compound & space group & theory & remark & result \\
\hline
CoNi & Pmma, orthorhombic & DFT-r2SCAN & - & cell volume 42.50 Å³; number of atoms in the cell 4 \\
Na2Li & Cmcm & DFT-PBEsol & - & cell volume 370.5 Å³; number of formula units Z 4 \\
LaFeGa$_5$ & P4/mmm, tetragonal & PET-OMat-S (machine-learned potential) & not the ground state & cell volume 133.6 Å³; number of formula units Z 1 \\
Ca$_2$FeCo$_3$Si$_2$P$_2$ & C2, monoclinic & DFT-r2SCAN & - & cell volume (20 atoms) 285.3 Å³ \\
Ca3Zn2S5 & Pnma & DFT-r2SCAN & - & cell volume (80 atoms) 1747 Å³ \\
SrLaPt$_2$Sb$_2$ & P-3m1, trigonal & OFR2 & - & cell volume 154.8 Å³; number of formula units Z 1; volume per atom 25.80 Å³ \\
Sr$_3$MoO$_6$ & P2$_1$/c, monoclinic & DFT-r2SCAN & - & cell volume 567.6 Å³; number of atoms in the cell 40 \\
In$_4$GaAs$_5$ & Imm2, orthorhombic & DFT-HSE06 & - & cell volume (20 atoms) 546.2 Å³ \\
YPdSi & P6$_3$/mmc, hexagonal & DFT-PBEsol & - & cell volume 112.7 Å³; number of formula units Z 2 \\
CsAuSnTe$_3$ & C2/m, monoclinic & r²SCAN+rVV10 & - & cell volume 936.5 Å³; number of formula units Z 4 \\
Cd$_3$Sn & Pm-3m, cubic & DFT-r2SCAN & - & cell volume 93.52 Å³; number of atoms in the cell 4 \\
Sc$_3$In$_4$GaBAl$_3$N$_{12}$ & P3, trigonal & PET-OMat-S (machine-learned potential) & - & cell volume (Z = 1) 309.0 Å³; volume per atom 12.87 Å³ \\